Sn15Os3O14 (Cm); r2SCAN + SOC; SOC-induced valence-band spin splitting 20 meV; conduction band spin-splitting energy 11 meV; conduction-band spin-splitting coefficient α 0.23 eV Å
Y6NiBr10 (P-1); r2SCAN + SOC; SOC-induced valence-band spin splitting 0.00 meV; VB spin-splitting coefficient α 0.00 eV Å; conduction band spin-splitting energy 0.00 meV; conduction-band spin-splitting coefficient α 0.00 eV Å
LiZrPtTl (F-43m); r2SCAN + SOC; SOC-induced valence-band spin splitting 11 meV; conduction band spin-splitting energy 52 meV; conduction-band spin-splitting coefficient α 0.47 eV Å
C16H30N2O4 (C2); r2SCAN + SOC; SOC-induced valence-band spin splitting 1 meV; conduction band spin-splitting energy 0.00 meV
Cs2PbTeSe (P21/m); r2SCAN + SOC; SOC-induced valence-band spin splitting 0.00 meV; VB spin-splitting coefficient α 0.00 eV Å; conduction band spin-splitting energy 0.00 meV; conduction-band spin-splitting coefficient α 0.00 eV Å
NaBi3O2(PO4)2 (P1); r2SCAN + SOC; SOC-induced valence-band spin splitting 8 meV; conduction band spin-splitting energy 170 meV; conduction-band spin-splitting coefficient α 0.86 eV Å
C6H24I2N4O2 (P21/c); r2SCAN + SOC; SOC-induced valence-band spin splitting 0.00 meV; VB spin-splitting coefficient α 0.00 eV Å; conduction band spin-splitting energy 0.00 meV; conduction-band spin-splitting coefficient α 0.00 eV Å
Sr2PN3 (Cmce); r2SCAN + SOC; SOC-induced valence-band spin splitting 0.00 meV; VB spin-splitting coefficient α 0.00 eV Å; conduction band spin-splitting energy 0.00 meV; conduction-band spin-splitting coefficient α 0.00 eV Å